MACE-MPA-0 (machine-learned potential) predicts that Zn2Sb2O7 in C2/m has a Debye temperature (elastic) of 318.3 K.
DFT-PBEsol predicts that PdTa in P4/mmm has a Debye temperature (elastic) of 319.0 K.
DFT (LDA) predicts that In2Ga2P3Sb in Cmm2 has a Debye temperature (elastic) of 306.4 K.
DFT-PBEsol predicts that BiCsS2 in R3m (on the lattice of RbBiS2) has a Debye temperature (elastic) of 216.3 K.